1. Pm-3m ZrRh3(110) on F-43m AlAs(110): r2SCAN+rVV10 minimum atom–atom distance between film and substrate 2.26 angstrom, interface dipole potential -0.175 eV
2. Rb<sub>2</sub>Se<sub>3</sub>(110)/GaAs(111)A, coincidence cell 3: r2SCAN+rVV10 minimum atom–atom distance between film and substrate 2.39 angstrom, interface dipole potential -0.959 eV
3. P63/mmc MoTe2(0001) on Fd-3m Si(111): r2SCAN+rVV10 minimum atom–atom distance between film and substrate 2.82 angstrom
4. ZnSb(010)/BiS<sub>2</sub>(10-1): r2SCAN+rVV10 minimum atom–atom distance between film and substrate 2.23 angstrom
5. Os(10-10)/MgO(100): r2SCAN+rVV10 minimum atom–atom distance between film and substrate 2.25 angstrom, interface dipole potential 2.09 eV
6. NdHg(100)/MoO<sub>3</sub>(100): r2SCAN+rVV10 minimum atom–atom distance between film and substrate 2.52 angstrom, interface dipole potential -3.20 eV
7. HfSi<sub>2</sub>(010)/tetragonal BaTiO<sub>3</sub>(100): r2SCAN+rVV10 minimum atom–atom distance between film and substrate 2.11 angstrom, interface dipole potential -0.09 eV
8. Pbcn Mo2C(010) on P63/mmc Na3Sb(10-10): r2SCAN+rVV10 minimum atom–atom distance between film and substrate 2.38 angstrom, interface dipole potential 2.50 eV
9. cubic C(110)/InP(110): r2SCAN+rVV10 minimum atom–atom distance between film and substrate 1.88 angstrom
10. Fm-3m NdTe(100) on F-43m InAs(110): r2SCAN+rVV10 minimum atom–atom distance between film and substrate 2.94 angstrom, interface dipole potential -0.98 eV
11. Au(111)/ErNiSb(110): r2SCAN+rVV10 minimum atom–atom distance between film and substrate 2.62 angstrom, interface dipole potential 1.49 eV
12. Y<sub>3</sub>Ge<sub>4</sub>(001)/GeSb<sub>2</sub>Te<sub>4</sub>(0001): r2SCAN+rVV10 minimum atom–atom distance between film and substrate 2.81 angstrom